DFT results

crystal; symmetry; system; method; E(+/-) - E_VBM [eV]; E_CBM - E(+/-) [eV]
Ca(OH)Cl; P63mc; interstitial H; r2SCAN with HSE06 band edges; 4.04; 2.85